Simulation summary

r²SCAN gives monoclinic GaNaNpO5 (C2/c) a Np spin moment magnitude (with SOC) of 0.94 μB.

r2SCAN+U gives triclinic Fe2O24P6TeV3 (P1) a Fe spin moment magnitude (with SOC) of 3.52 μB.

r²SCAN predicts that monoclinic Ga20Ni11U4 (C2/m) has a U spin moment magnitude (with SOC) of 2.00 μB.

r²SCAN gives tetragonal NpSi2 (I4_1/amd) a Np spin moment magnitude (with SOC) of 3.37 μB.

r²SCAN predicts that orthorhombic EuO6PbZr2 (Imm2) has a Eu spin moment magnitude (with SOC) of 6.65 μB and a net spin magnetic moment including spin–orbit interaction of 6.97 μB per formula unit.

r2SCAN+U predicts that CaCrAmO4 (P-1) has a Cr spin moment magnitude (with SOC) of 2.31 μB and an Am spin moment magnitude (with SOC) of 5.14 μB.

r²SCAN gives cubic LaO6OsRb2 (Fm-3m) an Os spin moment magnitude (with SOC) of 0.34 μB and a net spin magnetic moment including spin–orbit interaction of 0.79 μB per formula unit.

r²SCAN gives monoclinic Ba2Ag5CmS6 (C2/m) a Cm-site μ_spin magnitude (incl. SO coupling) of 6.52 μB.